Calculated properties

Al4Au4Y3Sr [Pm, #6] | DFT-PBEsol | conventional cell volume 251.0 Å³ | number of formula units Z 1
MgPbS2 [P3m1, #156] | DFT (LDA) | cell volume 108.1 Å³ | number of atoms in the cell 4
Mn3(PO4)2 (manganous phosphate) [P21/c, #14] | r2SCAN+U | unit-cell volume (Z = 2) 314.1 Å³ | volume per atom 12.08 Å³
hcp yttrium [P63/mmc, #194] | DFT-PBE | unit cell volume 66.06 Å³ | number of atoms in the cell 2
Au6As3Te2Se [Cm, #8] | DFT-PBEsol | volume of the conventional unit cell 502.7 Å³ | number of formula units Z 2 | volume per atom 20.95 Å³
TiZr2CN2 [P3m1, #156] | DFT-r2SCAN | volume of the unit cell (Z = 1) 69.31 Å³
VPtHfS6 [P312, #149] | r2SCAN+D3(BJ) | unit-cell volume (9 atoms) 178.8 Å³
Cr4Sb2P3 [Pm, #6] | r2SCAN+rVV10 | unit cell volume (Z = 4) 613.1 Å³
SnNaP [P63mc, #186] | vdW-DF3-opt2 | volume of the unit cell (Z = 2) 152.2 Å³ | volume per atom 25.37 Å³
CsTaF6 (cesium hexafluorotantalate(V)) [R-3m, #166] | DFT-PBE | conventional cell volume (hexagonal axes) 500.4 Å³ | number of atoms in the cell 24
PuUSr2O6 [P21/c, #14] | r2SCAN+U | unit-cell volume (20 atoms) 319.4 Å³
ZnIn2S4 (ZIS) [P-42m, #111] | DFT-r2SCAN | volume of the unit cell (7 atoms) 167.7 Å³
MnCdS2 [Pmn21, #31] | SevenNet-l3i5 (machine-learned potential) | cell volume (Z = 2) 193.2 Å³
Au2CuP [P4/mmm] | MS0 | cell volume (Z = 1) 59.93 Å³ | volume per atom 14.98 Å³
In3PtPd2Ti3 [P-62m, #189] | DFT-PBEsol | unit-cell volume (9 atoms) 154.5 Å³
CeCr(BO3)2 [R-3] | r2SCAN+U | unit cell volume (hexagonal axes) 327.3 Å³ | number of atoms in the cell 30 | volume per atom 10.91 Å³
AlIn2P3 [Imm2, #44] | r2SCAN+rVV10 | unit-cell volume 283.2 Å³ | number of formula units Z 2
In2MgSeSTe2 [P1, #1] | DFT-PBEsol | volume of the conventional unit cell 213.9 Å³ | number of atoms in the cell 7
In4Pd6Ba [P-6m2, #187] | DFT-r2SCAN | unit cell volume 221.1 Å³ | number of formula units Z 1
BaB2O4 (barium borate) [P21/c, #14] | DFT-r2SCAN | unit cell volume 313.9 Å³ | number of formula units Z 4
InMn3O5 [R3m, #160] | r2SCAN+U | conventional cell volume (hexagonal axes, Z = 3) 337.5 Å³
Bi2Te2Se [P-3m1, #164] | r2SCAN+D4 | cell volume V (Z = 3) 498.2 Å³
ordered Hf0.5Ti0.5O2 [P21/m, #11] | SevenNet-l3i5 (machine-learned potential) | unit-cell volume 132.1 Å³ | number of atoms in the cell 12
IrNdGe [Pnma, #62] | DFT-r2SCAN | volume of the conventional unit cell (12 atoms) 239.0 Å³
SnAuCu [I4/mmm, #139] | DFT-PBEsol | unit-cell volume 214.6 Å³ | number of formula units Z 4
C8H18MnN16O6 [P-1] | r2SCAN+rVV10 | conventional cell volume (Z = 1) 453.7 Å³
GaCo4Ca2P3 [Amm2, #38] | DFT-r2SCAN | volume of the unit cell (20 atoms) 293.6 Å³ | volume per atom 14.68 Å³
BiFrBr6 [R-3, #148] | PBE0-1/3+SOC | unit cell volume (hexagonal axes) 966.5 Å³ | number of formula units Z 3
Y2Ga4ScAlN8 [Amm2] | DFT-PBEsol | volume of the conventional unit cell (32 atoms) 416.5 Å³
WTe2 (tungsten telluride) [P63/mmc, #194] | HSE06+D3 | unit cell volume (Z = 2) 137.9 Å³ | volume per atom 22.99 Å³
LuNiAl4 [Cmcm] | DFT-PBE | unit cell volume (Z = 4) 405.4 Å³
GaCuRhTi [F-43m, #216] | MACE-MPA-0 (machine-learned potential) | conventional cell volume 227.5 Å³ | number of formula units Z 4